Computed values

HSE06, with r²SCAN's spin-orbit correction gives In3AlN4 in Cm a calculated energy gap of the cell's light-absorbing material of 1.42 eV.
HSE06, with r²SCAN's spin-orbit correction gives AgAlGeTe4 in I-4 a calculated energy gap of the cell's light-absorbing material of 0.89 eV.